Simulation summary

compound; space group; system; method; cell volume per atom [Å³ per atom]
Ca₆CuIn₃; P2₁/m; -; r²SCAN; 28.9
Ba₄SbBiO; I4mm; -; HSE; 37.1
Ta3WCo2; Fmm2; -0.75% biaxial strain in the (001) plane; EAM (force field); 15.2
Be₄GeSiSe₄; R3m; -; r²SCAN; 18.2
Ca3Ge0.762Pb0.238O; Pm-3m; random alloy; r²SCAN; 21.2
CdZnSeTe; Pmm2; (001) plane strained biaxially by +3%; Stillinger-Weber (force field); 28.8
Y₄Zn₄AlPb; P4/m; (100) plane strained biaxially by -1.6%; PET-MAD-S 1.6 (machine-learned potential); 21.8
FrDyCdSe₃; Cmcm; -; r²SCAN+rVV10; 31.6